Calculated properties

formula	space group	case	lab value	functional	remark	electronic heat capacity coefficient γ [mJ/(mol K²)]
YPdNiIn	F-43m	(110) surface, 4.6 Å film	-	PBEsol+DMFT	-	3.708
IrRhTaZn	I-4m2	-	-	PBEsol+DMFT	-	2.756
Ag3VSe4	Imm2	-	-	PBEsol+DMFT	-	12.592
PtS6V2	C2/m	sheet, 1 ML	-	PBEsol+DMFT	-	4.338
CCrFe2Sn	P4/mmm	(001) biaxial strain, ε = -2%	-	PBEsol+DMFT	-	68.20
MoSe2Sn2Te4	P3m1	-	-	PBEsol+DMFT	-	8.883
MoCo5	Cmmm	-3% biaxial strain in the (100) plane	-	PBEsol+DMFT	-	43.662
N2VZr2	C2/m	-	-	PBEsol+DMFT	-	5.895
AsCoCu	P4/nmm	-	-	PBEsol+DMFT	-	10.224
B2Ga2Ru3	Cmmm	+1.2% [001] uniaxial strain	-	PBEsol+DMFT	-	11.676
Ru3Ta2	I4/mmm	-	-	PBEsol+DMFT	-	10.360
CoCu3In4	P4/mmm	-	-	PBEsol+DMFT	-	16.568
Se4V5	I4/m	in the unit cell of Cr5Se4	-	PBEsol+DMFT	-	18.621
Fe2PdTi3 (110)	P4/mmm	6.1 Å thick	-	PBEsol+DMFT	-	20.736
MoO2Si	P3m1	-	-	PBEsol+DMFT	-	3.364
Nb9Ta2	C2/m	-	-	PBEsol+DMFT	-	40.90
Co3NiSi4	R3	-	-	PBEsol+DMFT	-	9.112
Ge4Ir3PtTi4	P-43m	-	-	PBEsol+DMFT	-	41.10
NbS2Se2Sn	P-1	-	-	PBEsol+DMFT	-	7.914
Cu2Rh	Fd-3m	-	-	PBEsol+DMFT	-	18.708
Ba2O6RuSr	I4/m	(001) biaxial strain, ε = -0.5%	-	PBEsol+DMFT	not the ground state	65.08
C3NbSiW	P3m1	-	-	PBEsol+DMFT	-	6.324
AgGa2Rh3	P2/m	-	-	PBEsol+DMFT	-	9.816
GeRh7	Pmm2	-	-	PBEsol+DMFT	-	25.576
Rh4InAl3	P4/mmm	-	-	PBEsol+DMFT	-	7.072
As2AuBaNb	I-4m2	in the unit cell of BaNbNiAs2	-	PBEsol+DMFT	-	13.440
AsBaFe2P	I4mm	+0.75% [100] uniaxial strain	-	PBEsol+DMFT	-	9.705
GaNiZr4	I422	-	-	PBEsol+DMFT	-	15.744
cobalt disilicide (CoSi2)	I4/mcm	under 6 GPa pressure	CoSi2 (Fm-3m) at ambient pressure: Sommerfeld coefficient = 3.69 mJ/(mol K²) (low-temperature specific heat)	PBEsol+DMFT	-	2.736
FeGeTa	P-62m	-	-	PBEsol+DMFT	-	13.482
RhRu	Pmma	-	-	PBEsol+DMFT	-	6.268
Ni3Sr2	P-3m1	-	-	PBEsol+DMFT	-	15.325